DFT results

- cubic CaHfO3: r2SCAN conventional cell volume (5 atoms) 68.01 Å³, volume per atom 13.60 Å³